First-principles data

According to DFT-PBEsol, CGSe in P3m1 has a unit-cell volume of 86.93 Å³, a number of formula units Z of 1 and a volume per atom of 21.73 Å³.
According to HSE06+D3, Pb7O7BBr3 in C2/c has a unit-cell volume (144 atoms) of 2959 Å³ and a volume per atom of 20.55 Å³.
At the optB88-vdW level, Pd2TeSeO6 in Cm shows a unit cell volume (20 atoms) of 293.6 Å³.
At the r2SCAN+D3(BJ)-ATM+SOC level, Cd5SSe4 in R3m shows a cell volume V (hexagonal axes, 30 atoms) of 832.8 Å³ and a volume per atom of 27.76 Å³.